First-principles data

Bi2Cu2O2TeSe (No. 99), n-type carriers
functional: r2SCAN+SOC
remark: The undoped crystal's own electrons and holes change the coefficient by 10 μV/K or more up to 10¹⁹ per cm³ at 300 K, up to 10²⁰ at 600 K and up to 10²⁰ at 900 K, and the second set's often at heavier doping and lower temperature too. Those values, of which some even have their sign reversed, hang on the gap, and on giving electrons and holes the same relaxation time. r2SCAN can close a real gap. HSE06 gives these bands a gap of 0.24 eV
Seebeck coefficient at 900 K and a carrier concentration of 1e+18 cm⁻³: -16 μV/K
Seebeck coefficient at 900 K and a carrier concentration of 1e+19 cm⁻³: -21 μV/K
Seebeck coefficient at 900 K and a carrier concentration of 1e+20 cm⁻³: -65 μV/K
Seebeck coefficient at 900 K and a carrier concentration of 1e+21 cm⁻³: -99 μV/K